With PBEsol, we obtain for ordered GaP0.5Sb0.5 [#160] a D_calc of 5.015 g/cm³, an average nearest-neighbor distance of 2.430 Å, an a-axis lattice constant of 4.083 Å, a cell length c of 20.10 Å and a mean bond length between the Ga site and its 4 nearest neighbours of 2.508 Å.
Calculations on Rb2ScF5 (rubidium scandium fluoride) [#123] with r2SCAN yield a centre of gravity of the occupied Rb p-orbital PDOS of -7.03 eV.